Q: What does Boltzmann equation in PET-MAD, on a structure that the potential relaxed and DFT didn't give for CsMgF3 (space group P63/mmc) (temperature: 300)?
A: The mean lattice thermal conductivity at 300 K by the Boltzmann equation in a learned potential is 4.79 W/(m K), the lattice thermal conductivity in its best direction at 300 K by the Boltzmann equation in a learned potential is 12.95 W/(m K), the lattice thermal conductivity in its worst direction at 300 K by the Boltzmann equation in a learned potential is 0.71 W/(m K), the ratio of the best direction's lattice thermal conductivity to the worst's at 300 K by the Boltzmann equation in a learned potential is 18.18, the mean lattice thermal conductivity with one isotope of each element at 300 K by the Boltzmann equation in a learned potential is 4.85 W/(m K) and the mean width of the phonons, as a share of their frequency, at 300 K by the Boltzmann equation in a learned potential is 6.6 %.

Q: What does PBE give for NbIrCo2 (space group P4/mmm, no. 123)?
A: The volume is 13.1 Å³ per atom.

Q: What does r2SCAN+U give for Na2SrV3O9 (space group P2_1/c, no. 14)?
A: The density is 3.55 g/cm³ and the energy above competing phases is -2 meV/atom.

Q: What does r2SCAN+rVV10 give for K2NbVS4 (space group Pmma)?
A: The mass that the first step gives off as S is 4.6 %.

Q: What does r2SCANh give for CdAlPS (space group I2_12_12_1, no. 24)?
A: The volume is 22.5 Å³ per atom.

Q: What does r2SCAN give for elpasolite Rb2KCoF6?
A: The electronic permittivity by r2SCAN is 2.25.

Task: estimate the r2SCAN+rVV10 result for Na7InS3 (space group I4/mmm, no. 139).
Answer: width of the clear window above the lowest plasmon 0.95 eV, width of the hyperbolic range of photon energy 1.37 eV, chroma C* 39, lightness L* 55, redness a* 27 and yellowness b* 28

Task: estimate the PBEsol+DMFT at 600 K with a fixed double counting result for MnNi6AlH (space group F-43m, no. 216) (double counting: fixed, kelvin: 600).
Answer: magnetic ions' share of the states at the poorer edge of the gap by DMFT, taken as 0 if there is no gap or a wide band sets it 0.0 %